Computed values

When Na3Sr3AsSb2 [P-62m] is calculated with DFT-HSE06, the volume is 30.4 A^3/atom. We ran r2SCAN+rVV10 with HSE06 band edges on the cubic CsH(110)/SnSe(100) [Pnma] heterointerface and found that its VBO (CsH relative to SnSe) is -0.97 eV and its CBO (CsH relative to SnSe) is 1.27 eV. When RbSbBr6 [C2/c] is calculated with r2SCAN+rVV10, the dNN(Sb–Br) is 2.57 Å and the dNN(Rb–Br) is 3.63 Å. When CoNiP [F-43m] is calculated with DFT-r2SCAN, the largest spin magnetic moment in an atom-centered sphere is 0.75 Bohr magnetons.